DFT results

RbKCuP (Pnma) | r2SCAN+rVV10 | unit-cell volume (Z = 4): 430.9 Å³
post-perovskite calcium iridate | DFT (PBE) | conventional cell volume: 231.8 Å³ | number of formula units Z: 4
MgO2Zn (Cm, no. 8) | PET-MAD-S 1.6 (machine-learned potential) | cell volume (32 atoms): 378.1 Å³ | volume per atom: 11.81 Å³
MoRu (R-3m, no. 166) | vdW-DF-cx | volume of the conventional unit cell (hexagonal axes, Z = 3): 87.14 Å³
Ag3Te4V (P-43m, no. 215) | DFT (r2SCAN) | unit cell volume (8 atoms): 262.2 Å³
Lu2O7TiZr (Imma, no. 74) | MACE-MPA-0 (machine-learned potential) | volume of the conventional unit cell: 539.9 Å³ | number of atoms in the cell: 44
Ag2Au5Ni (I4/mmm, no. 139) | DFT (LDA) | unit cell volume (Z = 2): 249.8 Å³
Au3HgMg2Y2 (I4mm, no. 107) | DFT (PBEsol) | unit cell volume (16 atoms): 328.8 Å³ | volume per atom: 20.55 Å³
D019 SnTi3 (P6_3/mmc, no. 194) | DFT (PBE) | cell volume: 146.5 Å³ | number of formula units Z: 2
Cu3Ga (Pm-3m, no. 221) | DFT (r2SCAN) | volume of the unit cell (Z = 1): 48.56 Å³
CaGa2Pt4 (P4_2/mnm, no. 136) | DFT (r2SCAN) | volume of the conventional unit cell (Z = 2): 240.8 Å³
rock-salt AgF (Fm-3m) | DFT (PBEsol) | cell volume: 116.3 Å³ | number of formula units Z: 4 | volume per atom: 14.54 Å³
HfPdSi4Zr2 (Pm, no. 6) | DFT (r2SCAN) | cell volume V: 137.5 Å³ | number of atoms in the cell: 8
GeK2Na2O4 (C2/m, no. 12) | DFT (LDA) | unit-cell volume: 251.4 Å³ | number of atoms in the cell: 18
TiGeSe (P4/nmm) | DFT (r2SCAN) | cell volume (6 atoms): 102.5 Å³
Ge2Si3Sn5 (Cm, no. 8) | r2SCAN+rVV10 | cell volume V: 546.9 Å³ | number of formula units Z: 2 | volume per atom: 27.35 Å³
ScSeTe (P-1, no. 2) | hybrid DFT (HSE06) | conventional cell volume (Z = 2): 159.3 Å³
Ag2CaGe2 (Fmmm, no. 69) | GAM | unit-cell volume (Z = 4): 445.7 Å³
AgBr6Cs2Y (Fm-3m, no. 225) | MACE-MPA-0 (machine-learned potential) | unit-cell volume: 1490 Å³ | number of atoms in the cell: 40
Ba2H2Se (Fmmm, no. 69) | SevenNet-0 (machine-learned potential) | volume of the unit cell (20 atoms): 507.7 Å³ | volume per atom: 25.38 Å³
VCl3 (R-3) | r2SCAN0 | unit-cell volume (hexagonal axes, 24 atoms): 592.1 Å³
CaTi2O2(AsO4)2 (Fdd2) | DFT (r2SCAN) | conventional cell volume (120 atoms): 1477 Å³
In5BNAs5 (Cm) | PET-OMat-S (machine-learned potential) | volume of the conventional unit cell (Z = 2): 584.6 Å³
GeTb5Te4 (C2/m, no. 12) | r2SCAN+rVV10 | unit-cell volume: 569.4 Å³ | number of atoms in the cell: 20